Calculated properties

Q: What does r2SCAN give for zirconium iron germanide (ZrFeGe3) in Pbcm?
A: The mean atomic volume is 17 Å³/atom.

Task: estimate the r2SCAN result for a (001)-oriented surface of europium rhodium phosphide (EuRh2P2) in I4/mmm (outermost layer a half-occupied layer of Eu, subsurface P).
Answer: work function Φ 2.3 eV

Task: estimate the r²SCAN+U result for SrZnV(PO4)2 in P-1.
Answer: magnetization M 0.0 μ_B/atom

Q: What does r²SCAN+rVV10 give for InSiSb in P-3m1?
A: The magnetization M is 0.0 μ_B/atom.

Q: What does r2SCAN give for strontium zinc oxide in Pnma?
A: The dE_g/dT at room temperature is -0.73 meV/K, the zero-point renormalization of the band gap is -427 meV, the vibrational correction to the energy gap at room temperature including zero-point motion is -550 meV, the E_g(300 K) − E_g(0 K) is -123 meV and the average electronic dielectric constant is 3.90.

Q: What does r2SCAN give for non-crystalline Si0.5Mg0.39B0.11O1.555 (remark: a learned potential made the glass)?
A: The static relative permittivity is 6.598.

Task: estimate the HSE06 result for a (010)-oriented surface of ordered Ga1.5Al0.5NAs in Cm (3.5 Å film).
Answer: surface electron affinity χ 2.8 eV

Q: What does HSE06 give for lithium cerium nickel sulfide (LiCe2NiS5) in Cmc2_1?
A: The computed direct band gap is 0.21 eV.

Task: estimate the r²SCAN with HSE06 band edges result for an O monovacancy in Dy2OS2 in Pnma (remark: further charges may be stable).
Answer: spectral width of the emission at room temperature (h⁺ capture, initial q = +1) 0.48 eV

Q: What does r2SCAN give for lithium lead fluoride (LiPbF3) in R3c?
A: The number of electrons in occupied 6s states per Pb atom is 1.9, the DOS-weighted average of E − E_VBM over occupied Pb 6s states is -4.28 eV, the number of electrons in occupied 6p states per Pb atom is 0.7, the DOS-weighted average of E − E_VBM over occupied Pb 6p states is -2.95 eV, the number of electrons in occupied 2p states per F atom is 5.7 and the DOS-weighted average of E − E_VBM over occupied F 2p states is -2.18 eV.

Task: estimate the r2SCAN result for intermetallic Fe3Ni4Al in I4/mmm.
Answer: first-neighbor distance r(Fe–Ni) 2.49 Å and first-neighbor distance r(Ni–Al) 2.49 Å

Q: What does r²SCAN+rVV10 give for potassium barium selenide (K8BaSe6) in I-42m?
A: The hyperbolic window width is 1.59 eV and the avg. Im ε_inter for λ from 800 to 2500 nm is 0.19.